First-principles data

We ran r2SCAN on Pt<sub>2</sub>Sc [C2/m] and found that its states at the Fermi level per eV per atom of its element (Sc 3d) is 0.46 and its states at the Fermi level per eV per atom of its element (Pt 5d) is 0.24.
When Ba<sub>7</sub>Cl<sub>2</sub>O<sub>15</sub>Ru<sub>4</sub> [R-3m] is calculated with r2SCAN, the states at the Fermi level per eV per atom of its element (Ba 5d) is 0.007, the states at the Fermi level per eV per atom of its element (Ru 4d) is 0.37, the states at the Fermi level per eV per atom of its element (O 2p) is 0.043 and the states at the Fermi level per eV per atom of its element (Cl 3p) is 0.00.
We ran r2SCAN on FeLa<sub>4</sub> [Fdd2] and found that its states at the Fermi level per eV per atom of its element (La 5d) is 0.79, its states at the Fermi level per eV per atom of its element (La 4f) is 0.088 and its states at the Fermi level per eV per atom of its element (Fe 3d) is 0.44.
We ran r2SCAN on LaTaIr2Al [I-4m2] and found that its states at the Fermi level per eV per atom of its element (La 5d) is 1.20, its states at the Fermi level per eV per atom of its element (La 4f) is 0.15, its states at the Fermi level per eV per atom of its element (Ta 5d) is 1.57, its states at the Fermi level per eV per atom of its element (Ir 5d) is 0.66 and its states at the Fermi level per eV per atom of its element (Al 3p) is 0.84.
When AuPd<sub>6</sub>Sb [P-6m2] is calculated with r2SCAN, the states at the Fermi level per eV per atom of its element (Pd 4d) is 0.44, the states at the Fermi level per eV per atom of its element (Au 5d) is 0.20, the states at the Fermi level per eV per atom of its element (Sb 5s) is 0.16 and the states at the Fermi level per eV per atom of its element (Sb 5p) is 0.21.
When Ba<sub>2</sub>Ga<sub>3</sub>MgPd<sub>4</sub> [P-4m2] is calculated with r2SCAN, the states at the Fermi level per eV per atom of its element (Ba 5d) is 0.54, the states at the Fermi level per eV per atom of its element (Pd 4d) is 0.22, the states at the Fermi level per eV per atom of its element (Ga 4s) is 0.081 and the states at the Fermi level per eV per atom of its element (Ga 4p) is 0.68.
When Ru2Ir [C2/m] is calculated with r2SCAN, the states at the Fermi level per eV per atom of its element (Ru 4d) is 0.77 and the states at the Fermi level per eV per atom of its element (Ir 5d) is 0.66.
We ran r2SCAN+rVV10 on Se<sub>3</sub>SrY<sub>2</sub> [P-3m1] and found that its states at the Fermi level per eV per atom of its element (Sr 4d) is 0.29, its states at the Fermi level per eV per atom of its element (Y 4d) is 0.76 and its states at the Fermi level per eV per atom of its element (Se 4p) is 0.045.
When Ni5AuAl6 [Cmmm] is calculated with r2SCAN, the states at the Fermi level per eV per atom of its element (Ni 3d) is 0.41, the states at the Fermi level per eV per atom of its element (Au 5d) is 0.084 and the states at the Fermi level per eV per atom of its element (Al 3p) is 0.23.
We ran r2SCAN on BaCoIn<sub>4</sub> [Pmma] and found that its states at the Fermi level per eV per atom of its element (Ba 5d) is 0.27, its states at the Fermi level per eV per atom of its element (Co 3d) is 0.86, its states at the Fermi level per eV per atom of its element (In 5s) is 0.032 and its states at the Fermi level per eV per atom of its element (In 5p) is 0.25.
We ran r2SCAN on Ca2IrSi2 [P4/mbm] and found that its states at the Fermi level per eV per atom of its element (Ca 3d) is 0.24, its states at the Fermi level per eV per atom of its element (Ir 5d) is 0.41 and its states at the Fermi level per eV per atom of its element (Si 3p) is 0.25.
When Mg<sub>8</sub>NaSr<sub>3</sub> [R3m] is calculated with r2SCAN, the states at the Fermi level per eV per atom of its element (Sr 4d) is 1.06.
We ran r2SCAN+rVV10 on Cr2IrTe6 [C2/m] and found that its states at the Fermi level per eV per atom of its element (Cr 3d) is 0.33, its states at the Fermi level per eV per atom of its element (Ir 5d) is 0.60, its states at the Fermi level per eV per atom of its element (Te 5s) is 0.012 and its states at the Fermi level per eV per atom of its element (Te 5p) is 0.51.
We ran r2SCAN on As<sub>2</sub>GaNi<sub>7</sub>Sb<sub>2</sub> [I4/mmm] and found that its states at the Fermi level per eV per atom of its element (As 4p) is 0.29.
When La<sub>2</sub>PtRhSi<sub>4</sub> [Amm2] is calculated with r2SCAN, the states at the Fermi level per eV per atom of its element (La 5d) is 0.51, the states at the Fermi level per eV per atom of its element (La 4f) is 0.086, the states at the Fermi level per eV per atom of its element (Rh 4d) is 0.71, the states at the Fermi level per eV per atom of its element (Pt 5d) is 0.41 and the states at the Fermi level per eV per atom of its element (Si 3p) is 0.22.
When In<sub>2</sub>Ni [Fddd] is calculated with r2SCAN, the states at the Fermi level per eV per atom of its element (Ni 3d) is 0.42, the states at the Fermi level per eV per atom of its element (In 5s) is 0.074 and the states at the Fermi level per eV per atom of its element (In 5p) is 0.23.